First-principles data

When monoclinic La4SnSbS2 (No. 10) is calculated with r²SCAN+rVV10, the ε2^inter(0.5 eV) is 5.3, the ε2^inter(0.75 eV) is 7.8, the ε2^inter(1 eV) is 9.7, the ε2^inter(1.25 eV) is 10, the ε2^inter(1.5 eV) is 9.8 and the ε2^inter(2 eV) is 8.1.